Simulation summary

SrCaGa4O8 in Imm2, No. 44 / r2SCAN / electron Frohlich coupling 2.58 / electron polaron binding 121 meV / electron polaron mass 0.61 m_e / mean longitudinal polar phonon 45 meV
Pb3(SeO3)2I2 in C2/c / r2SCAN / electron Frohlich coupling 2.56 / electron polaron binding 65 meV / electron polaron mass 0.66 m_e / mean longitudinal polar phonon 25 meV